Computed values

TiN(100)/Lu2SiO5(20-1) by r2SCAN+rVV10 (remark: this method failed a lab check: work of separation) → interfacial work of separation 1.28 J/m^2
GaO2H(100)/trigonal SiO2(01-11) by r2SCAN+rVV10 → interfacial work of separation 0.978 J/m^2, d_min (film–substrate) 0.974 Å, potential step due to the interface dipole -0.145 eV
GeSe(100)/Sr3P4(010) by r2SCAN+rVV10 → interfacial work of separation 0.70 J/m^2, d_min (film–substrate) 2.49 Å, potential step due to the interface dipole 1.39 eV
AlAs(110)/orthorhombic CsPbBr3(010) by r2SCAN+rVV10 → interfacial work of separation 0.622 J/m^2, d_min (film–substrate) 2.46 Å, potential step due to the interface dipole 0.281 eV
IrO2(110)/La2SiO5(010) by r2SCAN+rVV10 (remark: this method failed a lab check: work of separation) → interfacial work of separation 1.65 J/m^2
R-3m Ba3Nb2O8(01-12) on P4mm BaTiO3(100) by r2SCAN+rVV10 → interfacial work of separation 1.32 J/m^2, d_min (film–substrate) 1.87 Å, potential step due to the interface dipole -1.18 eV
Pm-3m TbHg(111) on P63/mmc LiNbO2(0001) by r2SCAN+rVV10 (remark: this method failed a lab check: work of separation) → interfacial work of separation 1.80 J/m^2
Fm-3m SrCl2(111) on P63/mmc MoSe2(0001) by r2SCAN+rVV10 → interfacial work of separation 0.20 J/m^2, d_min (film–substrate) 3.34 Å, potential step due to the interface dipole 0.09 eV